DFT results

When NaTi2N3 (Cmcm, No. 63) is calculated with r2SCAN shifted to the HSE06 gap, the calculated onset above band gap is 0.00 eV, the direct absorption at 589 nm is 8.7 per μm and the efficiency of an ideal solar cell 0.5 μm thick by direct absorption is 26.2 %.
When Cs2SrSn2Se4 (C2/m, No. 12) is calculated with r2SCAN+rVV10 shifted to the HSE06 gap, the calculated onset above band gap is 0.18 eV, the onset of direct absorption at 10 per μm is 2.03 eV and the efficiency of an ideal solar cell 0.5 μm thick by direct absorption is 27.2 %.
When La10Bi8O27 (P1) is calculated with r2SCAN shifted to the HSE06 gap, the calculated onset above band gap is 1.05 eV, the onset of direct absorption at 10 per μm is 4.17 eV, the direct absorption at 589 nm is 0.00 per μm and the efficiency of an ideal solar cell 0.5 μm thick by direct absorption is 4.0 %.
When HoYCBr2 (P3m1, No. 156) is calculated with r2SCAN+rVV10 shifted to the HSE06 gap (remark: 4f levels left out), the calculated onset above band gap is 0.10 eV, the onset of direct absorption at 10 per μm is 1.66 eV, the direct absorption at 589 nm is 19 per μm and the efficiency of an ideal solar cell 0.5 μm thick by direct absorption is 27.8 %.
When Li4RaBi2 (R-3m, No. 166) is calculated with r2SCAN+rVV10 shifted to the HSE06 gap, the calculated onset above band gap is 0.38 eV, the onset of direct absorption at 10 per μm is 1.78 eV, the direct absorption at 589 nm is 25 per μm and the efficiency of an ideal solar cell 0.5 μm thick by direct absorption is 21.9 %.
We ran r2SCAN+rVV10 shifted to the HSE06 gap on Sn4Te3S (Pmn21) and found that its calculated onset above band gap is 0.05 eV, its onset of direct absorption at 10 per μm is 0.85 eV, its direct absorption at 589 nm is 100 per μm and its efficiency of an ideal solar cell 0.5 μm thick by direct absorption is 4.4 %.
When Y2I2Cl (C2/m, No. 12) is calculated with r2SCAN+rVV10 shifted to the HSE06 gap, the calculated onset above band gap is 0.22 eV, the onset of direct absorption at 10 per μm is 1.29 eV, the direct absorption at 589 nm is 34 per μm and the efficiency of an ideal solar cell 0.5 μm thick by direct absorption is 25.6 %.
We ran r2SCAN shifted to the HSE06 gap on Mg5CrS6 (C2/m, No. 12) and found that its calculated onset above band gap is 0.12 eV, its onset of direct absorption at 10 per μm is 4.69 eV, its direct absorption at 589 nm is 0.00 per μm and its efficiency of an ideal solar cell 0.5 μm thick by direct absorption is 6.8 %.
We ran r2SCAN+rVV10 shifted to the HSE06 gap on Cu2MoSe4 (P-42m, No. 111) and found that its calculated onset above band gap is 0.59 eV, its onset of direct absorption at 10 per μm is 2.37 eV, its direct absorption at 589 nm is 4.3 per μm and its efficiency of an ideal solar cell 0.5 μm thick by direct absorption is 15.8 %.
When Cs2CuFe3F12 (P-1, No. 2) is calculated with r2SCAN+U shifted to the HSE06 gap, the calculated onset above band gap is 0.00 eV, the onset of direct absorption at 10 per μm is 3.79 eV, the direct absorption at 589 nm is 0.17 per μm and the efficiency of an ideal solar cell 0.5 μm thick by direct absorption is 10.6 %.
When RbTlSe (P21/m, No. 11) is calculated with r2SCAN+rVV10 shifted to the HSE06 gap, the calculated onset above band gap is 0.34 eV, the onset of direct absorption at 10 per μm is 2.79 eV, the direct absorption at 589 nm is 0.00 per μm and the efficiency of an ideal solar cell 0.5 μm thick by direct absorption is 14.1 %.
When LaMoN3 (R3c) is calculated with r2SCAN shifted to the HSE06 gap, the calculated onset above band gap is 0.37 eV, the onset of direct absorption at 10 per μm is 2.64 eV, the direct absorption at 589 nm is 0.00 per μm and the efficiency of an ideal solar cell 0.5 μm thick by direct absorption is 12.5 %.
When Tl2PuSbSe4 (P2/m, No. 10) is calculated with r2SCAN+rVV10 shifted to the HSE06 gap, the calculated onset above band gap is 0.31 eV, the onset of direct absorption at 10 per μm is 1.90 eV, the direct absorption at 589 nm is 17 per μm and the efficiency of an ideal solar cell 0.5 μm thick by direct absorption is 24.6 %.
When TbEr2YN4 (P2/m) is calculated with r2SCAN shifted to the HSE06 gap (remark: 4f levels left out), the calculated onset above band gap is 0.35 eV, the onset of direct absorption at 10 per μm is 1.45 eV, the direct absorption at 589 nm is 20 per μm and the efficiency of an ideal solar cell 0.5 μm thick by direct absorption is 22.4 %.
When PbIn2UCl8 (P2/m, No. 10) is calculated with r2SCAN+rVV10 shifted to the HSE06 gap, the calculated onset above band gap is 0.06 eV, the onset of direct absorption at 10 per μm is 4.72 eV, the direct absorption at 589 nm is 0.00 per μm and the efficiency of an ideal solar cell 0.5 μm thick by direct absorption is 11.4 %.
When Na3LiPu3S8 (R-3m) is calculated with r2SCAN shifted to the HSE06 gap, the calculated onset above band gap is 0.13 eV, the onset of direct absorption at 10 per μm is 1.83 eV, the direct absorption at 589 nm is 18 per μm and the efficiency of an ideal solar cell 0.5 μm thick by direct absorption is 28.3 %.